Computed values

PdTa4 [#69] was studied in MACE-MPA-0 (machine-learned potential), where its unit-cell volume equals 351.1 Å³ and its number of formula units Z equals 4.